First-principles data

CsKC8N6 in Cm, no. 8
functional: GGA-PBEsol
remark: doubtful: two programs disagree under PBEsol
volume of the unit cell: 668.3 Å³
number of atoms in the cell: 32
volume per atom: 20.89 Å³

CTe2 in Pbcn, no. 60
functional: HSE06+D3
unit cell volume: 464.0 Å³
number of formula units Z: 4
volume per atom: 38.66 Å³

VCr3Se5S in P1, no. 1
functional: GGA-PBEsol
unit cell volume: 183.4 Å³
number of atoms in the cell: 10

La2ScRh4Ga3 in P-4m2, no. 115
functional: r²SCAN
volume of the conventional unit cell (10 atoms): 194.5 Å³

Pt3Cd2Cu in P-3m1, no. 164
functional: HSEsol
volume of the unit cell: 92.89 Å³
number of atoms in the cell: 6

BaCaHf2O6 in Fm-3m
functional: SevenNet-0 (machine-learned potential)
unit cell volume: 574.0 Å³
number of formula units Z: 4

HgZn3S4 in Amm2
functional: vdW-DF3-opt1
unit-cell volume (16 atoms): 333.0 Å³
volume per atom: 20.81 Å³

Ti2CdB2 in P6_3/mmc, no. 194
functional: r²SCAN
volume of the unit cell: 128.3 Å³
number of formula units Z: 2
volume per atom: 12.83 Å³

Mn5Si in C2/m
functional: r²SCAN
unit cell volume: 150.4 Å³
number of atoms in the cell: 12
volume per atom: 12.53 Å³

Mg2Te13 in C2, no. 5
functional: r2SCAN+rVV10
unit cell volume: 982.8 Å³
number of atoms in the cell: 30
volume per atom: 32.76 Å³

Cd2Zn2S3Se in Pm, no. 6
functional: LDA
volume of the unit cell: 176.1 Å³
number of atoms in the cell: 8

Ru3OsP4 in Pm, no. 6
functional: r²SCAN
volume of the conventional unit cell (8 atoms): 108.5 Å³
volume per atom: 13.56 Å³

Ru6Pt in R-3m, no. 166
functional: r2SCAN+SOC
unit-cell volume (hexagonal axes): 289.8 Å³
number of formula units Z: 3

MnFe2Co3 in Cmmm, no. 65
functional: GGA-PBE
unit-cell volume: 140.4 Å³
number of atoms in the cell: 12

Ta2WMoC2 in Pm, no. 6
functional: PET-OMat-S (machine-learned potential)
unit cell volume: 79.60 Å³
number of formula units Z: 1
volume per atom: 13.27 Å³

CaZr63 in Im-3m, no. 229
functional: r²SCAN
cell volume V: 2990 Å³
number of atoms in the cell: 128

Sr2GeO2Se2 in C2/m
functional: r²SCAN
unit cell volume: 281.8 Å³
number of formula units Z: 2

Cd4BeSe2Te3 in Imm2, no. 44
functional: r2SCAN0
cell volume (20 atoms): 591.6 Å³

K2SO4 in Pnma, no. 62
functional: r²SCAN
unit-cell volume (28 atoms): 429.8 Å³

defect chalcopyrite ZnGa2S4 in I-4
functional: r²SCAN
volume of the unit cell: 293.3 Å³
number of formula units Z: 2

Ta2NbAl9 in Fmmm
functional: GGA-PBEsol
cell volume: 749.0 Å³
number of atoms in the cell: 48

Sc2RuAl3 in P6_3/mmc, no. 194
functional: GGA-PBEsol
volume of the unit cell: 202.8 Å³
number of atoms in the cell: 12

KBiSn2O6 in R3
functional: BEEF-vdW
volume of the conventional unit cell (hexagonal axes, 30 atoms): 428.1 Å³

AuIn3Sn2S8 in R3m, no. 160
functional: r²SCAN
unit cell volume (hexagonal axes): 992.5 Å³
number of formula units Z: 3